At the DFT-r2SCAN level, the (11-20) surface of BeAlAsTe in R3m shows a surface ionization potential of 5.5 eV.

At the r2SCAN+U level, a (01-12)-oriented surface of InCrF6 in R-3, rhombohedral (F termination above 2 F, from the bulk band edges) shows a surface ionization potential of 9.0 eV.

At the DFT-r2SCAN level, a (110)-oriented surface of Y3AsO6 in Cmc2_1, orthorhombic (Y termination above O, from the bulk band edges) shows a surface ionization potential of 5.0 eV.

At the DFT-HSE06 level, a (001)-oriented surface of wolframite-type InVO4 in P2/c, monoclinic (O termination above O, from the bulk band edges) shows a surface ionization potential of 9.2 eV.

At the HISS level, a (110)-oriented surface of FrTlCl3 in Fm-3m, cubic (7.8 Å thin film) shows a surface ionization potential of 7.4 eV.

At the DFT-r2SCAN level, the (0001) surface of NaTmS2 in R-3m (ending in half a plane of Na over S, from the bulk band edges) (remark: 4f levels left out) shows a surface ionization potential of 3.3 eV.

At the DFT-r2SCAN level, a (010) film of Cs2Se (about 10 Å thick, with Tl for the outermost Cs) shows an ionization potential of 4.5 eV.

According to DFT-HSE06, the (010) surface of CuTiF6 in P-1 (ending in F over 2 F, from the bulk band edges) has a surface ionization potential of 10.1 eV.